{"formula": "LaTiAsO6", "sg": "P6322", "xc": "r2SCAN+U, quasi-harmonic to first order, at constant pressure, with the electrons' part, if any", "heat capacity at constant pressure at 300 K by r2SCAN+U [J/(mol K)]": 165.6}
{"formula": "Ni2Mn3O8", "sg": "C2/m", "xc": "r2SCAN+U, quasi-harmonic to first order, at constant pressure, with the electrons' part, if any", "heat capacity at constant pressure at 300 K by r2SCAN+U [J/(mol K)]": 233}
{"formula": "CaMn4O5", "sg": "P-1", "xc": "r2SCAN+U, quasi-harmonic to first order, at constant pressure, with the electrons' part, if any", "heat capacity at constant pressure at 300 K by r2SCAN+U [J/(mol K)]": 219}
{"formula": "Li4MoO5", "sg": "P-1", "xc": "r2SCAN+U, quasi-harmonic to first order, at constant pressure, with the electrons' part, if any", "heat capacity at constant pressure at 300 K by r2SCAN+U [J/(mol K)]": 193}
{"formula": "MgMnO3", "sg": "R-3", "xc": "r2SCAN+U, quasi-harmonic to first order, at constant pressure, with the electrons' part, if any", "heat capacity at constant pressure at 300 K by r2SCAN+U [J/(mol K)]": 89.0}